DFT results

PBEsol predicts that the Ru-Co-Rh compound Ru3Co2Rh3 in Pmm2, No. 25 (remark: another spin order may be lower) has a total magnetic moment per formula unit of 2.09 μB.
r²SCAN predicts that the Co-Ag-Cu compound CoAg3Cu2 in P3m1, No. 156 (remark: another spin order may be lower) has a total magnetic moment per formula unit of 2.00 μB.
r²SCAN predicts that Ti3ZrCdCa3O12 in P2, No. 3 has a total magnetic moment per formula unit of 0.00 μB.
r²SCAN+rVV10 predicts that Zn9P2Se6 in Imm2, No. 44 has a total magnetic moment per formula unit of 0.00 μB.